Computed values

According to r2SCAN, Eu-151 Mossbauer data on Zn<sub>2</sub>Eu<sub>2</sub>As<sub>3</sub> (space group C2/m, #12) has an average isomer shift relative to EuF<sub>3</sub> of -10.3 mm/s.